Computed values

## SnSiGe2 [P3m1], +3% uniaxial strain along [1-100]
GGA-PBEsol results
remark: doubtful: differences from other cells or methods may come from unequal k-meshes, smearings or other settings
min. optical phonon freq. at Γ (imag. as negative): 32.44 cm-1

## BaY3Al8 [P3m1]
PET-OMat-S (machine-learned potential) results
min. optical phonon freq. at Γ (imag. as negative): 95.95 cm-1